Computed values

Crystal & Symmetry & System & Method & Remark & Surface ionization energy [eV] \\
\hline
CaSeO4 & I41/a & (112) surface, ending in O over O, O and O, from the bulk band edges & DFT-r2SCAN & - & 8.31 \\
Pb3Sn2S4Se & I4mm & (100) surface, 6.2 Å film & HISS+SOC & doubtful: the cells may differ in a second way, such as a distortion that only some of them made, so their differences needn't come from the stated change & 4.65 \\
hexagonal FeInO3 & P63/mmc & (10-10) surface, ending in FeO2 over In2O2, from the bulk band edges & r2SCAN+U & - & 5.86 \\
Ga$_{2}$Ti$_{2}$O$_{7}$ & C2/c, No. 15 & (021)-oriented surface & DFT-r2SCAN & - & 7.98 \\
Hf$_{2}$ON$_{2}$ & Ibca, No. 73 & (111)-oriented surface & DFT-r2SCAN & - & 5.25 \\
Li$_{6}$S$_{2}$Se & I4/mmm, No. 139 & (101)-oriented surface, 4.0-Å-thick slab & DFT-r2SCAN & - & 5.12 \\
CaPdF$_{4}$ & I4/mcm, No. 140 & (001)-oriented surface, top layer half a plane of Pd, then 2 F, from the bulk band edges & DFT-HSE06 & - & 8.15 \\
CaZr(AsO4)2 & I-4m2 & (332) surface, ending in O over O and 2 O, from the bulk band edges & DFT-HSE06 & - & 8.33 \\
SrCr2O4 & Pmmn & (011) surface, ending in half a plane of O over Sr, from the bulk band edges & DFT-HSE06 & - & 5.54 \\
IrGa3 & P42/mnm & (111) surface, ending in Ga over half a plane of Ga and 2 Ga, from the bulk band edges & DFT-HSE06 & - & 4.43 \\
alpha-dicalcium silicate hydrate (Ca$_{2}$SiO$_{3}$(OH)$_{2}$) & - & (010)-oriented surface, top layer CaO$_{2}$, then CaO, from the bulk band edges & DFT-HSE06 & - & 6.98 \\
TiSn2S2Se4 & C2/m & sheet, 1 layer & r2SCAN+SOC & - & 5.95 \\